DFT results

formula & theory & remark & result \\
\hline
amorphous Fe67.5P15C10V7.5 & DFT (r2SCAN) & a learned potential made the glass & harmonic specific heat at 500 K 0.500 kJ/(kg K); harmonic specific heat at 600 K 0.508 kJ/(kg K) \\
a-Y$_2$O$_3$–SiO$_2$ (55 mol% Y$_2$O$_3$, 45 mol% SiO$_2$) & r²SCAN+rVV10 & a learned potential made the glass & harmonic specific heat at 500 K 0.591 kJ/(kg K); harmonic specific heat at 600 K 0.613 kJ/(kg K) \\
amorphous Fe$_{72}$Nb$_{16}$B$_{12}$ alloy (at.%) & DFT (r2SCAN) & a learned potential made the glass & harmonic specific heat at 100 K 0.220 kJ/(kg K); harmonic specific heat at 150 K 0.303 kJ/(kg K); harmonic specific heat at 200 K 0.349 kJ/(kg K); harmonic specific heat at 250 K 0.376 kJ/(kg K); harmonic specific heat at 300 K 0.394 kJ/(kg K); harmonic specific heat at 400 K 0.413 kJ/(kg K) \\
amorphous Co$_{81}$W$_5$B$_{14}$ alloy (at.%) & DFT (r2SCAN) & a learned potential made the glass & harmonic specific heat at 500 K 0.407 kJ/(kg K); harmonic specific heat at 600 K 0.413 kJ/(kg K) \\
a-SiO$_2$–Al$_2$O$_3$ (88.9 mol% SiO$_2$, 11.1 mol% Al$_2$O$_3$) & r²SCAN+rVV10 & a learned potential made the glass & harmonic specific heat at 100 K 0.260 kJ/(kg K); harmonic specific heat at 150 K 0.414 kJ/(kg K); harmonic specific heat at 200 K 0.544 kJ/(kg K); harmonic specific heat at 250 K 0.653 kJ/(kg K); harmonic specific heat at 300 K 0.744 kJ/(kg K); harmonic specific heat at 400 K 0.883 kJ/(kg K) \\
amorphous Si82Al10P8 oxide & r²SCAN+rVV10 & a learned potential made the glass & harmonic specific heat at 500 K 0.970 kJ/(kg K); harmonic specific heat at 600 K 1.04 kJ/(kg K) \\
a-In$_2$O$_3$-SnO$_2$ (molar ratio 49.3:50.7) & r²SCAN+rVV10 & a learned potential made the glass & harmonic specific heat at 500 K 0.422 kJ/(kg K); harmonic specific heat at 600 K 0.434 kJ/(kg K) \\
amorphous Al88Hf12 oxide & r²SCAN+rVV10 & a learned potential made the glass & harmonic specific heat at 500 K 0.763 kJ/(kg K); harmonic specific heat at 600 K 0.802 kJ/(kg K) \\
a-Bi$_2$O$_3$–La$_2$O$_3$–HfO$_2$ (45 mol% Bi$_2$O$_3$, 21.7 mol% La$_2$O$_3$, 33.3 mol% HfO$_2$) & r²SCAN+rVV10 & a learned potential made the glass & harmonic specific heat at 500 K 0.287 kJ/(kg K); harmonic specific heat at 600 K 0.293 kJ/(kg K) \\
amorphous Al74B26 oxide & r²SCAN+rVV10 & a learned potential made the glass & harmonic specific heat at 500 K 1.06 kJ/(kg K); harmonic specific heat at 600 K 1.13 kJ/(kg K) \\
a-H$_{20}$N$_{12}$Si$_{68}$ (2.341 g/cc) & r²SCAN+rVV10 & a learned potential made the glass & harmonic specific heat at 100 K 0.287 kJ/(kg K); harmonic specific heat at 150 K 0.455 kJ/(kg K); harmonic specific heat at 200 K 0.593 kJ/(kg K); harmonic specific heat at 250 K 0.699 kJ/(kg K); harmonic specific heat at 300 K 0.781 kJ/(kg K); harmonic specific heat at 400 K 0.892 kJ/(kg K) \\
a-Al$_2$O$_3$–K$_2$O–CaO–SiO$_2$ (27.7 mol% Al$_2$O$_3$, 18.2 mol% K$_2$O, 30.7 mol% CaO, 23.4 mol% SiO$_2$) & r²SCAN+rVV10 & a learned potential made the glass & harmonic specific heat at 100 K 0.323 kJ/(kg K); harmonic specific heat at 150 K 0.472 kJ/(kg K); harmonic specific heat at 200 K 0.587 kJ/(kg K); harmonic specific heat at 250 K 0.677 kJ/(kg K); harmonic specific heat at 300 K 0.748 kJ/(kg K); harmonic specific heat at 400 K 0.846 kJ/(kg K) \\